[r2SCAN, Reuss's bound at 300 K] MoTaN in P4/nmm, #129: Reuss bulk modulus K_R at 300 K (r2SCAN) = 312.4 GPa